DFT results

Task: estimate the DFT (r2SCAN) result for SrMgRh2Ga2 [P-3m1].
Answer: Rh 4d electron count per atom (filled states) 8.6, centre of gravity of the occupied Rh 4d states with respect to the Fermi energy -2.24 eV, Ga 4s electron count per atom (filled states) 1.4, centre of gravity of the occupied Ga 4s states with respect to the Fermi energy -6.43 eV, Ga 4p electron count per atom (filled states) 2.4 and centre of gravity of the occupied Ga 4p states with respect to the Fermi energy -2.43 eV